| Formula | Symmetry | Method | Formation energy per atom [eV atom⁻¹] |
|---|---|---|---|
| Sn₂GeS₃ | Pnma | HSEsol | -0.39 |